Simulation summary

According to DFT-r2SCAN, an arsenic dopant on a sulfur site (As(S)) (site 1 of 3) in Cd₅Zn₃S₃Se₅ in #156 (1 of 9 replaced) has an a-axis length of 4.109 Å, a unit-cell edge length c of 27.64 Å, a ⟨d⟩ from the doped site to its 4 NNs of 2.485 Å and a relative change in volume per atom of 0.289 %.
According to DFT-r2SCAN, CaMg₂Zn₉ in #166 has an average Bader volume of Ca of 13.7 Å3, an average Bader volume of Mg of 6.9 Å3 and an average Bader volume of Zn of 18.9 Å3.
According to DFT-r2SCAN, La₂MgZn₄Ga₃ in #115 has a real permittivity ε′ at 633 nm of 1.2 and an absorptive part ε2 of the complex permittivity for 633 nm light of 23.
According to DFT-r2SCAN, KPrS2 in R-3m (-1.6% biaxial strain in the (0001) plane) (remark: doubtful: the cells may be in different spin or electronic states, so their differences needn't come from the stated change) has a density of electronic states g(E) within roughly 0.2 eV on either side of the Fermi level of 3.213 states/eV per atom and a ⟨vF⟩ of 0.223 10⁵ m/s.